Computed values

According to r²SCAN, Fe3Al2B2 in Cmmm has a heat capacity at 50 K and constant volume of 9.8 J/(mol K), a heat capacity at 100 K and constant volume of 49.0 J/(mol K), a heat capacity at 200 K and constant volume of 106.4 J/(mol K), a heat capacity at 298 K and constant volume of 133.7 J/(mol K), a heat capacity at 600 K and constant volume of 161.7 J/(mol K) and a heat capacity at 1000 K and constant volume of 169.4 J/(mol K).
According to r²SCAN, Ag2CuSbS4 in I-42m, tetragonal has a heat capacity at 50 K and constant volume of 75.2 J/(mol K), a heat capacity at 100 K and constant volume of 126.4 J/(mol K), a heat capacity at 200 K and constant volume of 172.0 J/(mol K), a heat capacity at 298 K and constant volume of 185.6 J/(mol K), a heat capacity at 600 K and constant volume of 196.0 J/(mol K) and a heat capacity at 1000 K and constant volume of 198.4 J/(mol K).
At the r²SCAN level, filled skutterudite LaFe4P12 shows a heat capacity at 50 K and constant volume of 27 J/(mol K), a heat capacity at 100 K and constant volume of 126 J/(mol K), a heat capacity at 200 K and constant volume of 289 J/(mol K), a heat capacity at 298 K and constant volume of 354 J/(mol K), a heat capacity at 600 K and constant volume of 405 J/(mol K) and a heat capacity at 1000 K and constant volume of 416 J/(mol K).
At the r²SCAN level, Li2AlO(BO3) in P21/c shows a heat capacity at 50 K and constant volume of 10.4 J/(mol K), a heat capacity at 100 K and constant volume of 37.6 J/(mol K), a heat capacity at 200 K and constant volume of 89.6 J/(mol K), a heat capacity at 298 K and constant volume of 124.0 J/(mol K), a heat capacity at 600 K and constant volume of 170.4 J/(mol K) and a heat capacity at 1000 K and constant volume of 187.2 J/(mol K).
At the r2SCAN+U level, CaSc2MoO6 in P1 shows a heat capacity at 50 K and constant volume of 18 J/(mol K), a heat capacity at 100 K and constant volume of 67 J/(mol K), a heat capacity at 200 K and constant volume of 151 J/(mol K), a heat capacity at 298 K and constant volume of 193 J/(mol K), a heat capacity at 600 K and constant volume of 233 J/(mol K) and a heat capacity at 1000 K and constant volume of 243 J/(mol K).
At the r2SCAN+U level, orthorhombic perovskite terbium orthoferrite (TbFeO3) shows a heat capacity at 50 K and constant volume of 15.0 J/(mol K), a heat capacity at 100 K and constant volume of 40.0 J/(mol K), a heat capacity at 200 K and constant volume of 79.5 J/(mol K), a heat capacity at 298 K and constant volume of 99.0 J/(mol K), a heat capacity at 600 K and constant volume of 117.0 J/(mol K) and a heat capacity at 1000 K and constant volume of 122.0 J/(mol K).
At the r²SCAN level, ferroelectric cesium dihydrogen phosphate (CsH2PO4) shows a heat capacity at 50 K and constant volume of 44.0 J/(mol K), a heat capacity at 100 K and constant volume of 64.8 J/(mol K), a heat capacity at 200 K and constant volume of 90.4 J/(mol K), a heat capacity at 298 K and constant volume of 112.0 J/(mol K), a heat capacity at 600 K and constant volume of 152.8 J/(mol K) and a heat capacity at 1000 K and constant volume of 174.4 J/(mol K).
According to r2SCAN+rVV10, AgIn5Te8 in P-42m has a heat capacity at 50 K and constant volume of 185 J/(mol K), a heat capacity at 100 K and constant volume of 283 J/(mol K), a heat capacity at 200 K and constant volume of 329 J/(mol K), a heat capacity at 298 K and constant volume of 340 J/(mol K), a heat capacity at 600 K and constant volume of 347 J/(mol K) and a heat capacity at 1000 K and constant volume of 349 J/(mol K).
According to r2SCAN+rVV10, CsTmZnTe3 in Cmcm, orthorhombic has a heat capacity at 50 K and constant volume of 84.6 J/(mol K), a heat capacity at 100 K and constant volume of 125.4 J/(mol K), a heat capacity at 200 K and constant volume of 142.8 J/(mol K), a heat capacity at 298 K and constant volume of 146.4 J/(mol K), a heat capacity at 600 K and constant volume of 148.8 J/(mol K) and a heat capacity at 1000 K and constant volume of 149.4 J/(mol K).
At the r²SCAN level, Fe6Ga5 in C2/m, monoclinic shows a heat capacity at 50 K and constant volume of 66 J/(mol K), a heat capacity at 100 K and constant volume of 163 J/(mol K), a heat capacity at 200 K and constant volume of 236 J/(mol K), a heat capacity at 298 K and constant volume of 256 J/(mol K), a heat capacity at 600 K and constant volume of 270 J/(mol K) and a heat capacity at 1000 K and constant volume of 273 J/(mol K).
At the r²SCAN level, Zn2GeSiN4 in P21, monoclinic shows a heat capacity at 50 K and constant volume of 14.4 J/(mol K), a heat capacity at 100 K and constant volume of 48.0 J/(mol K), a heat capacity at 200 K and constant volume of 98.4 J/(mol K), a heat capacity at 298 K and constant volume of 133.6 J/(mol K), a heat capacity at 600 K and constant volume of 176.8 J/(mol K) and a heat capacity at 1000 K and constant volume of 190.4 J/(mol K).
At the r²SCAN level, CuAu-type copper indium sulfide (CuInS2) shows a heat capacity at 50 K and constant volume of 31.2 J/(mol K), a heat capacity at 100 K and constant volume of 57.2 J/(mol K), a heat capacity at 200 K and constant volume of 83.2 J/(mol K), a heat capacity at 298 K and constant volume of 91.6 J/(mol K), a heat capacity at 600 K and constant volume of 97.6 J/(mol K) and a heat capacity at 1000 K and constant volume of 98.8 J/(mol K).
According to r2SCAN+rVV10, SeS in P1 has a heat capacity at 50 K and constant volume of 18.2 J/(mol K), a heat capacity at 100 K and constant volume of 30.6 J/(mol K), a heat capacity at 200 K and constant volume of 42.0 J/(mol K), a heat capacity at 298 K and constant volume of 45.8 J/(mol K), a heat capacity at 600 K and constant volume of 48.8 J/(mol K) and a heat capacity at 1000 K and constant volume of 49.4 J/(mol K).
At the r²SCAN level, yttrium zirconate pyrochlore (Y2Zr2O7) shows a heat capacity at 50 K and constant volume of 41 J/(mol K), a heat capacity at 100 K and constant volume of 99 J/(mol K), a heat capacity at 200 K and constant volume of 178 J/(mol K), a heat capacity at 298 K and constant volume of 218 J/(mol K), a heat capacity at 600 K and constant volume of 257 J/(mol K) and a heat capacity at 1000 K and constant volume of 267 J/(mol K). Experimentally, Y2Zr2O7 (Fm-3m) has a heat capacity of 215.03 J/(mol K) (298 K).
At the r²SCAN level, Nb4GaC3 in P63/mmc, hexagonal shows a heat capacity at 50 K and constant volume of 22.4 J/(mol K), a heat capacity at 100 K and constant volume of 70.4 J/(mol K), a heat capacity at 200 K and constant volume of 124.8 J/(mol K), a heat capacity at 298 K and constant volume of 154.4 J/(mol K), a heat capacity at 600 K and constant volume of 185.6 J/(mol K) and a heat capacity at 1000 K and constant volume of 194.4 J/(mol K).
According to r2SCAN+rVV10, Sm3Au3Bi4 in I-43d, cubic has a heat capacity at 50 K and constant volume of 150 J/(mol K), a heat capacity at 100 K and constant volume of 216 J/(mol K), a heat capacity at 200 K and constant volume of 240 J/(mol K), a heat capacity at 298 K and constant volume of 245 J/(mol K), a heat capacity at 600 K and constant volume of 248 J/(mol K) and a heat capacity at 1000 K and constant volume of 249 J/(mol K).